At the r2SCAN meta-GGA level, NbZn3Al3 (space group R-3m) shows a states at the Fermi level of 0.22 per eV per atom. According to r2SCAN meta-GGA, Hf4CO (space group I4_1md) has a states at the Fermi level of 0.29 per eV per atom. At the r2SCAN meta-GGA level, CaLa2In3 (space group P-3m1) shows a states at the Fermi level of 0.58 per eV per atom. According to r2SCAN meta-GGA, CaAg2Ga2 (space group P4/nmm) has a states at the Fermi level of 0.44 per eV per atom. According to r2SCAN+rVV10, ZnIn2Bi (space group R3m) has a states at the Fermi level of 0.38 per eV per atom. According to r2SCAN meta-GGA, Ti2MoC3 (space group Pnma) has a states at the Fermi level of 0.28 per eV per atom. At the r2SCAN meta-GGA level, Mg3Ir2P2 (space group Cmcm) shows a states at the Fermi level of 0.26 per eV per atom. According to r2SCAN meta-GGA, Hf5TiFe6 (space group Immm) has a states at the Fermi level of 0.36 per eV per atom. According to r2SCAN meta-GGA, Ba2PtO4 (space group I4/mmm) has a states at the Fermi level of 0.44 per eV per atom. According to r2SCAN meta-GGA, La2TiPd3Sn4 (space group P-4m2) has a states at the Fermi level of 0.42 per eV per atom. According to r2SCAN meta-GGA, FeCo4 (space group C2/m) has a states at the Fermi level of 0.77 per eV per atom. According to r2SCAN meta-GGA, Ti6FeZn (space group I4/mmm) has a states at the Fermi level of 1.02 per eV per atom. According to r2SCAN meta-GGA, La2Ag2In (space group P4/mbm) has a states at the Fermi level of 0.74 per eV per atom. According to r2SCAN meta-GGA, MnAu6Ga2 (space group C2/c) has a states at the Fermi level of 0.30 per eV per atom. At the r2SCAN meta-GGA level, Y3Mg2Pd2 (space group Cmmm) shows a states at the Fermi level of 0.58 per eV per atom. At the r2SCAN meta-GGA level, Pt2GaSn (space group P-6m2) shows a states at the Fermi level of 0.33 per eV per atom.